Simulation summary

| Crystal | Space group | Functional | Result |
|---|---|---|---|
| Na3GeTe3 | P21/c | r2SCAN+rVV10 | volume of the conventional unit cell 871.4 Å³; number of atoms in the cell 28 |
| TaNb$_3$C$_4$ | Pm$\bar{3}$m | r2SCAN | volume of the conventional unit cell 89.70 Å³; number of formula units Z 1 |
| Cs$_3$MgBr$_5$ | I4/mcm | r2SCAN | volume of the conventional unit cell 1454 Å³; number of atoms in the cell 36 |
| GeSi$_7$ | Pm | LAK | volume of the conventional unit cell 166.3 Å³; number of atoms in the cell 8; volume per atom 20.78 Å³ |